Calculated properties

Compound; Symmetry; System; measured; Method; Remark; Result
tetragonal HgCdTe2(001) [zincblende (100)] on top of tetragonal Ba2SnO4(001); -; -; -; r2SCAN+rVV10; -; "W_sep 0.39 J/m2; shortest distance across the interface 2.24 Å; dipole potential step across the interface 1.25 eV"
Au1 Cs1 S3 Sn1; C2/m; -; -; r2SCAN+rVV10; -; "convex hull distance ΔE_hull 23 meV per atom; E_coh per atom 3.62 eV atom⁻¹; mass per unit volume 4.99 g cm⁻³; ΔEf with SOC -0.729 eV atom⁻¹"
I2 Np1 S2; C2/m; -; -; r2SCAN+rVV10; -; electron effective mass 17.00 m_e
ordered AgZn0.5Cd0.5; I-4m2; -; -; DFT-PBEsol; -; frequency of the lowest Γ-point optical mode (negative values denote imaginary frequencies) 72.34 1/cm
Al1 Au1 In1; P4/nmm; -; -; DFT (r2SCAN); -; "G 34.2 GPa; Young's modulus of elasticity 91.7 GPa; Poisson ratio (ν) 0.34; mass per unit volume 9.10 g cm⁻³; bulk modulus 94.8 GPa; universal anisotropy index A^U 0.28"
Cd1 Er2 Ge2; P4/mbm; -; -; DFT (r2SCAN); -; "interband contribution to ε2 at 3 eV 20; interband contribution to ε2 at 5 eV 8.8"
Fe2 O7 P1 V1; Cm; -; -; hybrid DFT (HSE06); -; computed min. direct gap 1.90 eV
As1 Li1 O6 Te1; P-31c; -; -; r2SCAN+rVV10; -; "G 47 GPa; Young's modulus of elasticity 119 GPa"
Hf6CuIn2; P-62m; -; -; DFT (r2SCAN); -; average imaginary part of the interband relative permittivity (800–2500 nm) 22
α-cristobalite SiO2; P41212; -; formation enthalpy -909.5 kJ/mol (α-cristobalite, 298 K); DFT (r2SCAN); -; enthalpy of formation -3.02 eV atom⁻¹
SrYAgTe3; P21/m; -; -; r2SCAN+rVV10; -; "root-mean-square displacement of silver atoms along a at 298 K 0.161 Å; u_rms(Ag) along b at 298 K 0.133 Å; square root of the c-axis mean-square displacement (MSD) of Ag at 298 K 0.132 Å; root-mean-square displacement of strontium atoms along a at 298 K 0.117 Å; u_rms(Sr) along b at 298 K 0.101 Å; square root of the c-axis mean-square displacement (MSD) of Sr at 298 K 0.130 Å"
Mn3 Pt1; P-4m2; T = 600 K; -; DFT (r2SCAN); "metallic, and in good metals electrons carry most of the heat; by PBEsol, their part is 8.2 W/(m K) at 300 K; the lattice part leaves out scattering by electrons, so may be too high"; "lattice thermal conductivity along the a axis 3.4 W m⁻¹ K⁻¹; LTC along the b-axis 3.4 W m⁻¹ K⁻¹; lattice thermal conductivity along the c axis 3.2 W m⁻¹ K⁻¹"